DFT results

At the r²SCAN+U level, LiMnFeO4 (space group Imma) shows a total magnetic moment of 2.00 μB per formula unit.
At the r²SCAN+rVV10 level, orthorhombic CuDyBaTe$_3$ (space group Cmcm) (remark: 4f moments left out) shows a magnetic moment of 0.00 μB/formula unit.
According to DFT-r2SCAN, rhombohedral barium orthovanadate (space group R$\bar{3}$m) has a magnetic moment of 0.00 μB/formula unit.
At the DFT-r2SCAN level, hexagonal AlScMg$_2$O$_5$ (space group P6$_3$/mmc) shows a total spin moment of 0.00 μB per formula unit.
According to DFT-r2SCAN, RuNi5Cu2 (space group P-6m2) (remark: another spin order may be lower) has a magnetic moment per formula unit of 4.45 μB.
At the r²SCAN+rVV10 level, monoclinic CsAs (space group P2$_1$/c) shows a magnetic moment per formula unit of 0.00 μB.
According to DFT-PBE, chalcopyrite AlGaN$_2$ has a magnetic moment of 0.00 μB/formula unit.
At the HSEsol level, Hg3SeS2 (space group C2) shows a total magnetic moment of 0.00 μB/formula unit.